First-principles data

## TlGa2 (I4/mmm, tetragonal)
DFT (r2SCAN) results
unit cell volume (Z = 2): 136.8 Å³

## CoTa2Te6 (C2/m, monoclinic)
r2SCAN+rVV10 results
unit cell volume: 489.4 Å³
number of formula units Z: 2
volume per atom: 27.19 Å³

## Pt4Ag (I4/m, tetragonal)
MACE-MPA-0 (machine-learned potential) results
unit cell volume: 158.9 Å³
number of atoms in the cell: 10

## KPtO6I (P312)
MACE-MPA-0 (machine-learned potential) results
unit cell volume: 145.9 Å³
number of atoms in the cell: 9

## Cu2FeAlO4 (P312, trigonal)
DFT (r2SCAN) results
unit cell volume (Z = 3): 254.7 Å³

## Y3AgN (Cmcm, orthorhombic)
DFT (r2SCAN) results
unit cell volume (20 atoms): 439.0 Å³

## BeZr6Cl12 (R-3, rhombohedral)
DFT (r2SCAN) results
unit cell volume (hexagonal axes, 57 atoms): 1469 Å³

## TiTaO3N (P212121)
DFT (r2SCAN) results
unit cell volume: 236.4 Å³
number of formula units Z: 4
volume per atom: 9.850 Å³

## Ta2Cu2Be15 (R-3m, rhombohedral)
DFT (r2SCAN) results
unit cell volume (hexagonal axes, 57 atoms): 521.0 Å³
volume per atom: 9.140 Å³

## TaMoN2 (P63/mmc, hexagonal)
DFT-PBE results
unit cell volume: 83.77 Å³
number of formula units Z: 2

## La2ZnIrO6 (P21/c, monoclinic)
DFT (r2SCAN) results
unit cell volume: 252.0 Å³
number of atoms in the cell: 20
volume per atom: 12.60 Å³

## PbZn3Se2Te2 (Cm, monoclinic)
MACE-MPA-0 (machine-learned potential) results
unit cell volume (16 atoms): 478.3 Å³

## KSrSiO3F (P-6m2, hexagonal)
DFT (LDA) results
unit cell volume: 118.3 Å³
number of formula units Z: 1
volume per atom: 16.90 Å³

## Cd3ZnS2Se2 (Cmm2)
DFT-PBEsol results
unit cell volume: 397.4 Å³
number of formula units Z: 2

## β-TaNO (P21/c)
PET-OMAD-S (machine-learned potential) results
unit cell volume (Z = 4): 126.9 Å³

## Mg3GdNi8 (R3m, rhombohedral)
PBE+U results
unit cell volume (hexagonal axes): 496.4 Å³
number of atoms in the cell: 36